## trigonal Fe-Co compound FeCo$_{5}$ (space group No. 164)
r2SCAN results
wavelength (dip in reflectance): 580 nm
reflectance (dip in reflectance): 47 %

## orthorhombic Sr-Pd-Zn compound Sr$_{2}$PdZn$_{2}$ (space group No. 38)
r2SCAN results
wavelength (dip in reflectance): 440 nm
reflectance (dip in reflectance): 44 %

## Co2Pt2GeSi (space group P4mm)
r2SCAN results
wavelength (dip in reflectance): 660 nm
reflectance (dip in reflectance): 49 %

## TaV5Mo2 (space group I4/mmm)
r2SCAN results
wavelength (dip in reflectance): 440 nm
reflectance (dip in reflectance): 53 %

## hexagonal lanthanum palladium antimonide (LaPdSb) (space group No. 186)
r²SCAN+rVV10 results
wavelength (dip in reflectance): 490 nm
reflectance (dip in reflectance): 38 %

## Mg2In3Sn (space group Fmmm)
r2SCAN results
wavelength (dip in reflectance): 420 nm
reflectance (dip in reflectance): 73 %

## tetragonal strontium magnesium rhodium boride (SrMg$_{2}$Rh$_{2}$B) (space group No. 123)
r2SCAN results
wavelength (dip in reflectance): 580 nm
reflectance (dip in reflectance): 37 %

## ThCr2Si2 (space group I4/mmm)
r2SCAN results
wavelength (dip in reflectance): 500 nm
reflectance (dip in reflectance): 48 %

## trigonal titanium molybdenum nickel phosphide (TiMo$_{2}$NiP$_{4}$) (space group No. 164)
r2SCAN results
wavelength (dip in reflectance): 630 nm
reflectance (dip in reflectance): 46 %

## tetragonal ordered Zr$_{0.5}$Ti$_{2.5}$Co$_{2}$ (space group No. 123)
r2SCAN results
wavelength (dip in reflectance): 610 nm
reflectance (dip in reflectance): 50 %

## hexagonal La-Au-Ga compound LaAuGa (space group No. 187)
r2SCAN results
wavelength (dip in reflectance): 560 nm
reflectance (dip in reflectance): 47 %

## rhombohedral Mg-Cu-Zn compound Mg$_{2}$Cu$_{3}$Zn (space group No. 166)
r2SCAN results
wavelength (dip in reflectance): 410 nm
reflectance (dip in reflectance): 51 %

## tetragonal Ta-Zn-Ga compound TaZn$_{2}$Ga$_{4}$ (space group No. 139)
r2SCAN results
wavelength (dip in reflectance): 620 nm
reflectance (dip in reflectance): 38 %

## Cu4ZnS4 (space group I-42m)
r2SCAN results
wavelength (dip in reflectance): 650 nm
reflectance (dip in reflectance): 1 %

## cubic Ti-Pd-Zn-Al compound TiPdZnAl (space group No. 216)
r2SCAN results
wavelength (dip in reflectance): 520 nm
reflectance (dip in reflectance): 38 %

## ZrRh4Zn3 (space group P4/mmm)
r2SCAN results
wavelength (dip in reflectance): 490 nm
reflectance (dip in reflectance): 50 %

## BaCu2Ga (space group Pmmn)
r2SCAN results
wavelength (dip in reflectance): 410 nm
reflectance (dip in reflectance): 29 %

## tetragonal ordered Ba$_{0.8}$Sr$_{0.2}$Zn (space group No. 123)
r2SCAN results
wavelength (dip in reflectance): 670 nm
reflectance (dip in reflectance): 54 %

## tetragonal Fe-Au-Al compound Fe$_{3}$AuAl$_{4}$ (space group No. 123)
r2SCAN results
wavelength (dip in reflectance): 400 nm
reflectance (dip in reflectance): 38 %

## orthorhombic Sr-Pt-Au compound Sr$_{2}$Pt$_{2}$Au (space group No. 71)
r2SCAN results
wavelength (dip in reflectance): 410 nm
reflectance (dip in reflectance): 37 %

## tetragonal Zr-Mo compound Zr$_{3}$Mo (space group No. 123)
r2SCAN results
wavelength (dip in reflectance): 470 nm
reflectance (dip in reflectance): 49 %

## tetragonal Sr-Ag-Ga compound SrAgGa$_{3}$ (space group No. 107)
r2SCAN results
wavelength (dip in reflectance): 460 nm
reflectance (dip in reflectance): 51 %

## tetragonal calcium palladium arsenide (CaPd$_{2}$As$_{2}$) (space group No. 139)
r2SCAN results
wavelength (dip in reflectance): 460 nm
reflectance (dip in reflectance): 40 %

## MnSbF2 (space group R-3m)
r²SCAN+U+rVV10 results
wavelength (dip in reflectance): 620 nm
reflectance (dip in reflectance): 28 %

## CrTeSe (space group P3m1)
r²SCAN+rVV10 results
wavelength (dip in reflectance): 640 nm
reflectance (dip in reflectance): 28 %

## Mg2RhAg (space group P4/mmm)
r2SCAN results
wavelength (dip in reflectance): 470 nm
reflectance (dip in reflectance): 45 %

## rhombohedral titanium aluminum carbide (Ti$_{3}$Al$_{4}$C$_{6}$) (space group No. 166)
r2SCAN results
wavelength (dip in reflectance): 560 nm
reflectance (dip in reflectance): 28 %

## monoclinic In-Ga-Al compound InGa$_{4}$Al (space group No. 12)
r2SCAN results
wavelength (dip in reflectance): 410 nm
reflectance (dip in reflectance): 74 %

## Nb2NiS5 (space group Cmcm)
r²SCAN+rVV10 results
wavelength (dip in reflectance): 510 nm
reflectance (dip in reflectance): 36 %

## monoclinic Ta-Pd-Pt compound Ta$_{2}$Pd$_{3}$Pt$_{4}$ (space group No. 12)
r2SCAN results
wavelength (dip in reflectance): 460 nm
reflectance (dip in reflectance): 53 %

## orthorhombic lanthanum scandium selenide (La$_{3}$ScSe$_{4}$) (space group No. 65)
r²SCAN+rVV10 results
wavelength (dip in reflectance): 400 nm
reflectance (dip in reflectance): 10 %

## tetragonal Zr-Mo-Ga compound Zr$_{2}$MoGa (space group No. 123)
r2SCAN results
wavelength (dip in reflectance): 500 nm
reflectance (dip in reflectance): 51 %